Formula	Symmetry	Case	Theory	Result
Ag3AsSe3	R3c, #161	at the lattice parameters of Ag3AsS3	r2SCAN	mean distance to the nearest neighbour 2.466 Å; mean distance from the Se site to its 4 nearest neighbours 2.581 Å
NaAlO2	P63/mmc	on the lattice of AgAlO2	HSE06	mean distance to the nearest neighbour 1.969 Å; mean distance from the Na site to its 2 nearest neighbours 2.080 Å
TaTi3C2N2	P3m1	on the lattice of TaMo3C2N2	PBEsol	mean distance to the nearest neighbour 2.178 Å; mean distance from the Ti site to its 6 nearest neighbours 2.171 Å
Al2PSb	P3m1	+3% biaxial strain in the (0001) plane, other dimensions held	r2SCAN	mean distance to the nearest neighbour 2.494 Å; shortest distance from Sb to its first shell of neighbours 2.641 Å; longest distance from Sb to its first shell of neighbours 2.697 Å
CuSnPbSe3	P21/m, #11	at the lattice parameters of BaSnCuSe3	r2SCAN	mean distance to the nearest neighbour 2.729 Å; mean distance from the Pb site to its 10 nearest neighbours 3.502 Å
La4Te3S	R-3m	(11-20) surface, 8.7 Å film	r2SCAN	mean distance to the nearest neighbour 3.057 Å; distance between the film's outermost nuclei 7.226 Å; shortest distance between two atoms 2.811 Å
Ta2VB2	P4/mbm, #127	at the lattice parameters of VMo2B2	r2SCAN	mean distance to the nearest neighbour 2.141 Å; mean distance from the Ta site to its 6 nearest neighbours 2.347 Å
CaMgGa3	I-4m2	(100) surface, 8.5 Å film	r2SCAN	mean distance to the nearest neighbour 2.693 Å; distance between the film's outermost nuclei 7.133 Å; shortest distance between two atoms 2.482 Å
NbAs2(100) surface	C2/m, #12	16.3 Å thick	r2SCAN	mean distance to the nearest neighbour 2.616 Å; distance between the film's outermost nuclei 14.78 Å; shortest distance between two atoms 2.474 Å
Pt7Rh	Fm-3m, #225	at the lattice parameters of RhLi7	PBEsol	mean distance to the nearest neighbour 2.778 Å; mean distance from the Pt site to its 12 nearest neighbours 2.778 Å
UNa4O5	I4/m, #87	+2.25% strain along [001], no Poisson relaxation	r2SCAN	mean distance to the nearest neighbour 2.184 Å; shortest distance from O to its first shell of neighbours 2.018 Å; longest distance from O to its first shell of neighbours 2.375 Å
In2Al3Y3N8	P2/m, #10	at the lattice parameters of Y3Sc3In2N8	HSE06	mean distance to the nearest neighbour 2.128 Å; mean distance from the Al site to its 6 nearest neighbours 2.329 Å